PET-MAD-S 1.6 (machine-learned potential) predicts that rhombohedral tantalum tungsten carbide TaWC$_{2}$ (space group #166) has a unit cell volume (hexagonal axes, 12 atoms) of 128.4 Å³.
DFT (r2SCAN) gives tetragonal Zn$_{2}$GeO$_{4}$ (space group #122) a unit cell volume (Z = 4) of 337.1 Å³.
DFT (PBEsol) predicts that orthorhombic zirconium copper oxide Zr$_{4}$CuO$_{2}$ (space group #63) has a unit cell volume (28 atoms) of 413.8 Å³.
DFT (r2SCAN) predicts that Hf3Zn2N (space group Fd-3m) has a unit cell volume (Z = 16) of 1683 Å³.
DFT (PBEsol) gives tetragonal SiO$_{2}$ (space group #141) a unit cell volume (12 atoms) of 103.8 Å³ and a volume per atom of 8.651 Å³.
DFT (r2SCAN) gives cubic potassium lanthanum iodide K$_{3}$LaI$_{6}$ (space group #225) a unit cell volume (40 atoms) of 2154 Å³ and a volume per atom of 53.85 Å³.
DFT (PBEsol) gives orthorhombic ordered Ga$_{0.25}$Al$_{0.75}$Sb (space group #38) a unit cell volume of 466.5 Å³, a number of atoms in the cell of 16 and a volume per atom of 29.16 Å³.
DFT (PBEsol) gives cubic lanthanum iron antimonide LaFe$_{4}$Sb$_{12}$ (space group #204) a unit cell volume (34 atoms) of 742.2 Å³.
DFT (PBEsol) predicts that tetragonal Cd$_{4}$Mg$_{4}$S$_{4}$Te$_{3}$Se (space group #139) has a unit cell volume of 711.3 Å³ and a number of atoms in the cell of 32.
SCAN gives SrBi2Nb2O9 (space group Cmc21) a unit cell volume (Z = 4) of 769.4 Å³.
DFT (r2SCAN) gives TiCu3 (space group Pmmn) a unit cell volume (8 atoms) of 100.8 Å³.
DFT (LDA) predicts that 1T-PtSe2 (space group P-3m1) has a unit cell volume (3 atoms) of 57.48 Å³.
DFT (r2SCAN) predicts that BaW30Al4Ge2B32 (space group Cmmm) has a unit cell volume (138 atoms) of 1557 Å³.
DFT (PBEsol) gives trigonal tantalum niobium carbide Ta$_{4}$Nb$_{2}$C$_{3}$ (space group #157) a unit cell volume (Z = 1) of 123.1 Å³.
PET-OMat-S (machine-learned potential) predicts that hexagonal Sc-Nb-Zr compound ScNbZr$_{6}$ (space group #187) has a unit cell volume (8 atoms) of 181.5 Å³.
r²SCAN+SOC predicts that monoclinic TaLa$_{4}$As$_{2}$Te (space group #10) has a unit cell volume (Z = 1) of 246.5 Å³.